Computed values

CrSSe (P-6m2) by r2SCAN+rVV10 => E_hull 214 meV per atom, cohesive energy E_c 3.78 eV/atom, mass density 4.85 g cm⁻³
La2O2Pt (I4/mmm) by r2SCAN => E_hull 94 meV per atom, cohesive energy E_c 6.61 eV/atom, mass density 8.36 g cm⁻³, formation energy per atom including spin-orbit coupling -2.729 eV/atom
La3O6Y (Ia-3) by r2SCAN => E_hull 23 meV per atom, cohesive energy E_c 7.00 eV/atom, mass density 5.70 g cm⁻³
CeCrO6Zr (P4_2nm) by r2SCAN+U => E_hull 199 meV per atom, mass density 5.58 g cm⁻³